Computed values

crystal & space group & case & method & result \\
\hline
Sc5Rh15B & P4/mmm, no. 123 & - & r²SCAN with the coupling to phonons & Sommerfeld coefficient γ (r2SCAN, SOC-corrected where applicable) 60.71 mJ/(mol K²) \\
Ta2BC & Cmcm, no. 63 & - & Eliashberg theory (on r²SCAN's linear response, with PBEsol's spin-orbit correction) & Sommerfeld coefficient γ (r2SCAN, SOC-corrected where applicable) 4.92 mJ/(mol K²); T_c (anisotropic Eliashberg, r2SCAN, any SOC correction included) 6.6 K; electron-phonon coupling strength 0.70; superconducting transition temperature from isotropic Eliashberg theory 5.3 K; spread of the SC gap Δ(k) over the FS (r2SCAN, incl. any SOC correction) 94 %; clean-limit λ_L (r2SCAN, SOC-corrected where applicable) 53 nm \\
Ti2VC3 & P63/mmc, no. 194 & spin-orbit: if heavy & r²SCAN with the coupling to phonons & Sommerfeld coefficient γ (r2SCAN, SOC-corrected where applicable) 17.25 mJ/(mol K²) \\
Hf2RhAu3 & P4mm & - & Eliashberg theory (on r²SCAN's linear response, with PBEsol's spin-orbit correction) & Sommerfeld coefficient γ (r2SCAN, SOC-corrected where applicable) 9.37 mJ/(mol K²); T_c (anisotropic Eliashberg, r2SCAN, any SOC correction included) 1.4 K; electron-phonon coupling strength 0.563; T_c (iso. Eliashberg, r2SCAN, incl. any SOC correction) 0.9 K; clean-limit λ_L (r2SCAN, SOC-corrected where applicable) 74 nm; intrinsic coherence length ξ_0 (r²SCAN, SOC-corrected where applicable) 418 nm \\
TaNbW & Fmm2, no. 42 & - & Eliashberg theory (on r²SCAN's linear response, with PBEsol's spin-orbit correction) & Sommerfeld coefficient γ (r2SCAN, SOC-corrected where applicable) 10.54 mJ/(mol K²); T_c (anisotropic Eliashberg, r2SCAN, any SOC correction included) 2.9 K; λ_ep (r2SCAN, with any SOC correction) 0.61; T_c (iso. Eliashberg, r2SCAN, incl. any SOC correction) 2.6 K; spread of the SC gap Δ(k) over the FS (r2SCAN, incl. any SOC correction) 48 %; clean-limit λ_L (r2SCAN, SOC-corrected where applicable) 34 nm \\
Zr2O & P-3m1, no. 164 & - & r²SCAN with the coupling to phonons & Sommerfeld coefficient γ (r2SCAN, SOC-corrected where applicable) 2.64 mJ/(mol K²) \\
Mg6GaSi2 & P-3m1 & spin-orbit: if heavy & r²SCAN with the coupling to phonons & Sommerfeld coefficient γ (r2SCAN, SOC-corrected where applicable) 6.06 mJ/(mol K²) \\
ZrRhSi & P-62m, no. 189 & spin-orbit: if heavy & r²SCAN with the coupling to phonons & Sommerfeld coefficient γ (r2SCAN, SOC-corrected where applicable) 8.43 mJ/(mol K²) \\
CaAl3 & R-3m & spin-orbit: if heavy & r²SCAN with the coupling to phonons & Sommerfeld coefficient γ (r2SCAN, SOC-corrected where applicable) 6.20 mJ/(mol K²) \\
Ba3ZnGa & Amm2, no. 38 & spin-orbit: if heavy & r²SCAN with the coupling to phonons & Sommerfeld coefficient γ (r2SCAN, SOC-corrected where applicable) 13.01 mJ/(mol K²) \\
Ba3Au4Ga4 & Immm & - & Eliashberg theory (on r²SCAN's linear response, with PBEsol's spin-orbit correction) & Sommerfeld coefficient γ (r2SCAN, SOC-corrected where applicable) 28.49 mJ/(mol K²); T_c (anisotropic Eliashberg, r2SCAN, any SOC correction included) 2.7 K; electron-phonon coupling strength 0.79; superconducting transition temperature from isotropic Eliashberg theory 2.3 K; spread of the SC gap Δ(k) over the FS (r2SCAN, incl. any SOC correction) 48 %; clean-limit λ_L (r2SCAN, SOC-corrected where applicable) 82 nm \\
Sc2AsS & R-3m, no. 166 & - & r²SCAN with the coupling to phonons & Sommerfeld coefficient γ (r2SCAN, SOC-corrected where applicable) 4.59 mJ/(mol K²) \\